Computed values

Crystal & Symmetry & Theory & Formation energy from the elements [eV atom⁻¹] & measured \\
\hline
CeNi2 & No. 227 & r2SCAN & -0.31 & - \\
Ti2WAl5 & No. 47 & PBEsol & -0.30 & - \\
LaPdSn3 & No. 31 & r2SCAN & -0.66 & - \\
Tl2CaO4 & Cmcm & r2SCAN & -1.49 & - \\
CsMnBr3 (caesium manganese bromide) & No. 194 & vdW-DF-cx & -1.28 & - \\
GeSe (germanium(II) selenide) & No. 166 & r2SCAN+rVV10 & -0.19 & GeSe (Pnma): formation enthalpy -50.3 kJ/mol (298.15 K) \\
C11H20PPd & No. 2 & r2SCAN+rVV10 & -0.10 & - \\
ScPd2AgAl2 & No. 164 & r2SCAN & -0.68 & - \\
ThZrSe2S2 & No. 10 & r2SCAN+rVV10 & -1.82 & - \\
NaTlNbCl6 & No. 163 & r2SCAN+rVV10 & -1.62 & - \\
Y2TaAs3O & No. 71 & PBEsol & -1.29 & - \\
Cu2AuPS4 & No. 121 & r2SCAN & -0.25 & - \\
Cu3Be2O5 & P42/mmc & r2SCAN+U & -1.68 & - \\
CsCoC4O4 & I-4 & r2SCAN & -0.91 & - \\
Fe6AlGe & No. 123 & r2SCAN & -0.10 & - \\
Ti3Ag3Co2 & R-3m & PBEsol & 0.17 & - \\